DFT results

compound  space group  method  maximum local magnetic moment [μ_B]  μ_0M_s [T]  FM stabilisation energy against the most favourable competing order [meV per magnetic atom]
CaVHO2  P4/mmm  DFT-HSE06  1.26  0.00  -180
CsKCoO3  Ama2  DFT-r2SCAN  2.75  0.00  -321